Calculated properties

hybrid DFT (HSE06) run on Ba1 Cu1 Fe1 Lu1 O5 (space group #99) finished: magnitude of the largest Fe magnetic moment within atomic spheres = 3.77 μ_B, magnitude of the largest Cu magnetic moment within atomic spheres = 0.67 μ_B, magnitude of the largest O magnetic moment within atomic spheres = 0.22 μ_B
hybrid DFT (HSE06) run on Ni1 O10 P2 V2 (space group #14) finished: magnitude of the largest Ni magnetic moment within atomic spheres = 1.72 μ_B, magnitude of the largest V magnetic moment within atomic spheres = 0.74 μ_B
hybrid DFT (HSE06) run on I5 Mn1 Tl2 (space group #1) finished: magnitude of the largest Mn magnetic moment within atomic spheres = 4.49 μ_B, magnitude of the largest I magnetic moment within atomic spheres = 0.10 μ_B
hybrid DFT (HSE06) run on F12 I1 Rb6 (space group #148) finished: magnitude of the largest F magnetic moment within atomic spheres = 0.17 μ_B